Simulation summary

C16H13NO4 in P-1, No. 2
functional: r2SCAN+rVV10
energy separation between the two highest valence bands: 0.05 eV

Ag2 Mg1 Sn1 Te4 in I-4, No. 82
functional: r2SCAN+rVV10
energy separation between the two highest valence bands: 0.02 eV

Ag1 Cs1 F6 Ti1 in P312, No. 149
functional: DFT (r2SCAN)
energy separation between the two highest valence bands: 0.00 eV

Ho1 K2 Sc1 Te4 in P2/m, No. 10
functional: r2SCAN+rVV10
energy separation between the two highest valence bands: 0.00 eV